## amorphous Ga2O3, W on Ga's site, mean over sites
HSE06 results
remark: this method missed its lab check; a learned potential made the glass
ε_vert(+2→+3) − E_VBM: 1.27 eV
vertical charge transition level below the CBM, charge +2 to +3: 2.48 eV
ε_vert(+1→+2) − E_VBM: 1.96 eV
vertical charge transition level below the CBM, charge +1 to +2: 1.78 eV
ε_vert(0→+1) − E_VBM: 2.66 eV
vertical charge transition level below the CBM, charge 0 to +1: 1.08 eV

## amorphous O0.4545Si0.3636N0.1818, Sb incorporated on the Si site, site-averaged
HSE06 results
remark: this method missed its lab check in oxides; a learned potential made the glass; HSE06 spreads holes too much in silica
ε_vert(+1→0) − E_VBM: 3.75 eV
vertical charge transition level below the CBM, charge +1 to 0: 1.71 eV
ε_vert(0→+1) − E_VBM: 0.10 eV
vertical charge transition level below the CBM, charge 0 to +1: 5.33 eV
ε_vert(0→-1) − E_VBM: 3.78 eV
vertical charge transition level below the CBM, charge 0 to -1: 1.65 eV

## amorphous Al2O3, interstitial Fe, mean over sites
HSE06 results
remark: this method missed its lab check; a learned potential made the glass; often inside a band
ε_vert(+2→+3) − E_VBM: -0.46 eV
vertical charge transition level below the CBM, charge +2 to +3: 5.92 eV

## amorphous N-Si (42.9 at.% Si, balance N), Sc incorporated on the Si site, site-averaged
HSE06 results
remark: this method missed its lab check in oxides; a learned potential made the glass; only 1 of 6 sites gave a value
ε_vert(-1→0) − E_VBM: 0.63 eV
vertical charge transition level below the CBM, charge -1 to 0: 3.85 eV

## amorphous O0.5714In0.1429Ga0.1429Zn0.1429, H incorporated on the O site, site-averaged
HSE06 results
remark: this method missed its lab check; a learned potential made the glass; only 1 of 6 sites gave a value
ε_vert(-1→0) − E_VBM: 1.46 eV
vertical charge transition level below the CBM, charge -1 to 0: 1.31 eV

## amorphous HfAl2O5, Al vacancy, mean over sites
HSE06 results
remark: this method missed its lab check; a learned potential made the glass; only 1 of 6 sites gave a value
ε_vert(-1→-2) − E_VBM: 6.07 eV
vertical charge transition level below the CBM, charge -1 to -2: -0.56 eV

## amorphous O0.6667Zr0.3333, Be incorporated on the Zr site, site-averaged
HSE06 results
remark: this method missed its lab check; a learned potential made the glass; only 2 of 6 sites gave a value
ε_vert(-1→-2) − E_VBM: 2.69 eV
vertical charge transition level below the CBM, charge -1 to -2: 2.44 eV

## amorphous O0.4545Hf0.1818Si0.1818N0.1818, Mo incorporated on the Hf site, site-averaged
HSE06 results
remark: this method missed its lab check in oxides; a learned potential made the glass; often inside a band
ε_vert(+1→+2) − E_VBM: 0.02 eV
vertical charge transition level below the CBM, charge +1 to +2: 4.41 eV